Simulation summary

## Ti8Si2C3N [Cm, #8]
TASK results
density of states within about 0.4 eV of the Fermi level: 0.407 states/eV per atom

## Y5ScNi2Zn4 [C2/m], +3% biaxial strain in the (001) plane
AM05 results
density of states within about 0.4 eV of the Fermi level: 0.766 states/eV per atom

## ordered PtGe0.5Si0.5 [Pmma, #51], substitutional gallium impurity at the germanium site (GaGe), 25% Ga
LDA results
density of states within about 0.4 eV of the Fermi level: 0.152 states/eV per atom

## RuV2Ti [F-43m, #216], neutral vanadium-on-titanium antisite, 32-atom cell
HSE06 results
density of states within about 0.4 eV of the Fermi level: 0.911 states/eV per atom

## WNb3HfC5 [R3m, #160], substitutional titanium impurity at the hafnium site (TiHf), 1 in 4
rev-vdW-DF2 results
remark: doubtful: the cells may differ in a second way, such as a distortion that only some of them made, so their differences needn't come from the stated change
density of states within about 0.4 eV of the Fermi level: 0.338 states/eV per atom

## GaTi4GeN2 [P-6m2, #187], substitutional zinc impurity at the gallium site (ZnGa), 1 in 4
LDA results
density of states within about 0.4 eV of the Fermi level: 0.491 states/eV per atom

## Mg6Ga3Si2Ge [C2]
HISS results
density of states within about 0.4 eV of the Fermi level: 0.152 states/eV per atom

## Ba2Ag4SnGe3 [P-4m2]
r2SCAN results
density of states within about 0.4 eV of the Fermi level: 0.482 states/eV per atom

## Pt6NbTa2Mg3 [Cmmm, #65]
r2SCAN+SOC results
density of states within about 0.4 eV of the Fermi level: 0.391 states/eV per atom
energy of mixing from MgTaPt2 and MgNbPt2 in the P4/mmm structure: -1.885 meV/atom

## GaRh2Mo [I4/mmm, #139]
PBEsol results
density of states within about 0.4 eV of the Fermi level: 0.893 states/eV per atom

## InZn2LaMg [I-4m2, #119]
r2SCAN results
density of states within about 0.4 eV of the Fermi level: 0.499 states/eV per atom

## Ca2HfZrSb4 [P2/m]
BLYP results
density of states within about 0.4 eV of the Fermi level: 0.262 states/eV per atom

## Rh2AgGe [P4/mmm], P4/mmm order with 33% unlike pairs
HISS+SOC results
density of states within about 0.4 eV of the Fermi level: 0.295 states/eV per atom

## HfCu2Rb2Te4 [C2/m, #12]
r2SCAN results
density of states within about 0.4 eV of the Fermi level: 0.113 states/eV per atom

## ZnAuPd2 [P4/mmm, #123]
r2SCAN+rVV10 results
density of states within about 0.4 eV of the Fermi level: 0.482 states/eV per atom

## MgHf2C [R3m], B substituting for C, 1 in 7
PBEsol results
density of states within about 0.4 eV of the Fermi level: 0.653 states/eV per atom